We ran r²SCAN+rVV10 on BaGa₄C₅ in P4̄2m and found that its magnetic moment is 0.00 μB per atom.